Compound, Symmetry, System, Theory, Calculated band gap [eV], expt.
Cu2InAlO4, P2/m, +1% (100) biaxial strain, GW (G₀W₀@PBEsol), 2.21, -
MnFeCl6, C2/m, -, hybrid DFT (HSE06), 1.45, -
LiAg2SbS4, I-42m, -, DFT (r2SCAN), 0.89, -
zinc-blende BP, F-43m, on the r2SCAN structure, G₀W₀@PBE, 2.03, band gap 2.0 eV (298 K)
CrCl3·6H2O, C2/c, -, hybrid DFT (HSE06), 4.57, -
ZrTiNb4Cd2, P-4m2, 1/1 superlattice, hybrid DFT (HSE06), 0.00, -
Sc4AsP2S, P2/m, -, DFT (r2SCAN), 0.00, -
In2GaP3, P3m1, "(0001) biaxial strain, ε_∥ = -2.25%, ε_⊥ = 0", vdW-DF2, 0.00, -
Na3Co(CO3)2Cl, Fd-3, -, hybrid DFT (HSE06), 4.47, -
NaLi(NO3)2, C2/c, -, hybrid DFT (HSE06), 5.01, -
cubic perovskite BaVO3, -, uniaxially strained by +3% along [111], LAK, 0.00, -
Ba4Au2Zn, Cm, -, DFT (r2SCAN), 0.00, -
TlMnVSe3, Cmcm, -, DFT (r2SCAN), 0.00, -
B3 BeS, -, -, an optimally tuned hybrid, 4.90, band gap 5.5 eV
Ag2CdSnSTe3, Cm, "-3% [010] uniaxial strain, lateral dimensions fixed", hybrid DFT (HSE06), 0.49, -
Mo0.125Ga0.875N, P6_3mc, random-alloy phase, hybrid DFT (HSE06), 0.87, -